r²SCAN+rVV10 run on TaC(001) with an Al3Sc(111) overlayer finished: work of separation = 1.92 J/m², interfacial work of adhesion (bounded above by 2γ of the metal) = 1.92 J/m², wetting angle = 74 °, interface distance d_int = 2.31 Å